We ran r2SCAN meta-GGA on tetragonal Zr3NbAl12 (space group No. 99) and found that its interband ε2 (3 eV) is 18 and its interband ε2 (5 eV) is 14.

We ran r2SCAN+rVV10 on monoclinic ordered Rb3AuBr1.5Cl0.5 (space group No. 12) and found that its electron density of states mass is 0.84 m_e, its effective density of conduction states at 300 K is 1.9e+19 per cm³, its distance to the next conduction band is 0.08 eV, its hole mass is 5.1 m_e, its hole density of states mass is 10 m_e and its effective density of valence states at 300 K is 7.9e+20 per cm³.